1. O3-NaCrO₂ in R-3m, No. 166: r2SCAN+U bulk elastic modulus 137 GPa